Within PBEsol, Al₂SrTe₄ [I422] is found to have an entropy at 298.15 K of 288.47 J/(mol K).
Within r2SCAN, Ga₅Zn₂La [Immm] is found to have an energy above hull of 115 meV/atom, a cohesive energy of 2.90 eV/atom, a states at Fermi level of 0.30 per eV per atom, an unenhanced Sommerfeld coefficient of 5.60 mJ/(mol K²) and a density of 6.74 g/cm³.